{"formula": "AgMnV2O7", "sg": "C2", "xc": "r2SCAN+U", "nearest neighbours (V–O) [Å]": 1.67, "nearest neighbours (Mn–O) [Å]": 1.92, "nearest neighbours (Ag–O) [Å]": 2.25}
{"formula": "Am(OH)3", "sg": "P6_3/m", "xc": "DFT (r2SCAN)", "nearest neighbours (O–H) [Å]": 0.96, "nearest neighbours (Am–O) [Å]": 2.50}
{"formula": "PrCuSe2", "sg": "P21/c", "xc": "DFT (r2SCAN)", "nearest neighbours (Cu–Se) [Å]": 2.46, "nearest neighbours (Pr–Se) [Å]": 2.96}
{"formula": "Rb2PbZnO4", "sg": "I-4", "xc": "DFT (r2SCAN)", "nearest neighbours (Zn–O) [Å]": 1.96, "nearest neighbours (Pb–O) [Å]": 2.08, "nearest neighbours (Rb–O) [Å]": 2.84}
{"formula": "Nb2Pd4Au3", "sg": "C2/m", "xc": "DFT (r2SCAN)", "nearest neighbours (Nb–Pd) [Å]": 2.78, "nearest neighbours (Pd–Au) [Å]": 2.78, "nearest neighbours (Nb–Au) [Å]": 2.80, "nearest neighbours (Pd–Pd) [Å]": 2.80}
{"formula": "Ca4Ni3(CN)2C", "sg": "C2/m", "xc": "DFT (r2SCAN)", "nearest neighbours (C–N) [Å]": 1.28, "nearest neighbours (Ni–C) [Å]": 1.75, "nearest neighbours (Ca–N) [Å]": 2.36, "nearest neighbours (Ca–C) [Å]": 2.57}
{"formula": "HfZr5In2", "sg": "Pbam", "xc": "DFT (r2SCAN)", "nearest neighbours (Hf–Zr) [Å]": 3.14, "nearest neighbours (Zr–In) [Å]": 3.14, "nearest neighbours (Zr–Zr) [Å]": 3.15}
{"formula": "Hf4AlAs", "sg": "I422", "xc": "DFT (r2SCAN)", "nearest neighbours (Al–As) [Å]": 2.62, "nearest neighbours (Hf–Al) [Å]": 2.84}